At the r²SCAN level, the (021) surface of NbV5C3 (space group C2/m) shows an E<sub>surf</sub> of 2.96 J/m².
According to r2SCAN+U, lanthanum cobalt oxide (La<sub>2</sub>CoO<sub>5</sub>) (space group P1) has a bulk modulus K of 92 GPa.
According to r²SCAN, Ni2NbSn (space group Fm-3m) has a Re(ε) at 633 nm of 14 and an imaginary part of the relative permittivity at 633 nm of 14.
At the LDA level, the (11-20) surface of MgCd3STe3 (space group P3m1) (8.9 Å film) shows a conduction band minimum below the vacuum level of 4.02 eV.
According to r²SCAN, the Sr-Pt-Au-Zn compound Sr<sub>2</sub>Pt<sub>3</sub>AuZn<sub>4</sub> (space group P-4m2) has a DOS at the Fermi level of 0.33 per eV per atom.
At the OFR2 level, pyrite-type CoTe<sub>2</sub> (remark: doubtful: it includes the strain energy of another functional's geometry) shows an enthalpy of formation of -0.21 eV per atom. In the lab, CoTe2 (Pnnm) shows a formation enthalpy of -19.5 kcal/mol (measured at 603-723 K, corrected to 298 K with estimated heat capacity change, emf cell).
At the r²SCAN level, KTaCl<sub>2</sub>F<sub>4</sub> (space group P4<sub>2</sub>/mcm) shows a principal EFG component V<sub>zz</sub> at the K site of -1.23 ×10²¹ V/m², a K quadrupolar asymmetry parameter η<sub>Q</sub> of 0.00, a magnitude of the K quadrupole coupling constant of 1.80 MHz, a highest K NQR frequency of 0.899 MHz, a principal EFG component V<sub>zz</sub> at the Ta site of 39.1 ×10²¹ V/m² and a Ta quadrupolar asymmetry parameter η<sub>Q</sub> of 0.07.
At the r²SCAN level, HoNiIn (space group P-62m) shows a PDOS(E<sub>F</sub>) of holmium 5d orbitals per eV per atom of Ho of 1.01, a PDOS(E<sub>F</sub>) of nickel 3d orbitals per eV per atom of Ni of 0.55, a PDOS(E<sub>F</sub>) of indium 5s orbitals per eV per atom of In of 0.029 and a PDOS(E<sub>F</sub>) of indium 5p orbitals per eV per atom of In of 0.79.
At the r2SCAN+rVV10 level, C16H28N2O16S2 (space group P-1) shows a principal EFG component V<sub>zz</sub> at the N site of 2.77 ×10²¹ V/m², a N quadrupolar asymmetry parameter η<sub>Q</sub> of 0.09, a magnitude of the N quadrupole coupling constant of 1.37 MHz, a highest N NQR frequency of 1.06 MHz, a principal EFG component V<sub>zz</sub> at the S site of -1.53 ×10²¹ V/m² and a S quadrupolar asymmetry parameter η<sub>Q</sub> of 0.63.
According to r2SCAN+rVV10 with HSE06 band edges, cubic C(110) with a LiZnN(110) overlayer has a VBO (film − the substrate) of 0.15 eV and a CBO (film − the substrate) of -3.25 eV.
According to r²SCAN, orthorhombic Ba<sub>2</sub>SiO<sub>4</sub> (300 K) has a 50% quantile of the κ<sub>L</sub>-weighted phonon frequency distribution of 47 cm^-1 and a 90% quantile of the κ<sub>L</sub>-weighted phonon frequency distribution of 241 cm^-1.
At the PBEsol level, the Y-Co-Ni compound YCo<sub>3</sub>Ni<sub>2</sub> (space group P6/mmm) shows a total magnetic moment per atom of 0.78 μB per atom.